Calculated properties

crystal	symmetry	case	functional	result
CrB-type TaB	-	(150)-oriented surface	DFT-PBEsol	surface energy 3.91 J/m²
LaCuSnTeSe2	Cmcm	-	r2SCAN+rVV10	electron mass (along b) 0.42 m_e; electron mass (along a) 0.44 m_e; electron mass (along c) 2.2 m_e
NdPd3S4	Pm-3n	-	DFT-r2SCAN	unscreened plasma energy of free electrons 2.47 eV; lowest plasmon 18.94 eV; sunlight absorbed by an opaque piece 62 %; daylight through a 10 nm film 36 %; mean interband ε2 from 800 to 2500 nm 7.5
Zr2IrIn	P4/mmm	-	DFT-r2SCAN	permittivity at 633 nm (ε1) 3.3; permittivity at 633 nm (ε2) 21